DFT results

According to G₀W₀@r2SCAN, with the vacuum from r2SCAN, the (010) surface plane of Y₂MgGeO₆ (P2₁/c) has an ionisation energy of the most stable surface (G₀W₀) of 8.43 eV and a G0W0 electron affinity of the most stable surface of 0.92 eV.
At the r2SCAN meta-GGA level, CuZn2InSe4 (I-42m) shows a r.m.s. amplitude of thermal vibration of Se along the c-axis at T = 298 K of 0.100 Å and an rms displacement of Se perpendicular to c at 298 K of 0.100 Å.